DFT results

Os2SmB2 (Fddd, #70) / r2SCAN / absorptive part of the interband relative permittivity at 0.5 eV: 34 / absorptive part of the interband relative permittivity at 0.75 eV: 23 / absorptive part of the interband relative permittivity at 1 eV: 20 / absorptive part of the interband relative permittivity at 1.25 eV: 18 / absorptive part of the interband relative permittivity at 1.5 eV: 20 / absorptive part of the interband relative permittivity at 2 eV: 24
Al3GaRh2Sc2 (Cm, #8) / r2SCAN / absorptive part of the interband relative permittivity at 3 eV: 13 / absorptive part of the interband relative permittivity at 5 eV: 8.2
Ta3SiS6 (P63/mcm, #193) / r2SCAN / absorptive part of the interband relative permittivity at 3 eV: 13 / absorptive part of the interband relative permittivity at 5 eV: 15
FeCo6Ga (P-6m2) / r2SCAN / absorptive part of the interband relative permittivity at 0.5 eV: 132 / absorptive part of the interband relative permittivity at 0.75 eV: 68 / absorptive part of the interband relative permittivity at 1 eV: 42 / absorptive part of the interband relative permittivity at 1.25 eV: 29 / absorptive part of the interband relative permittivity at 1.5 eV: 27 / absorptive part of the interband relative permittivity at 2 eV: 25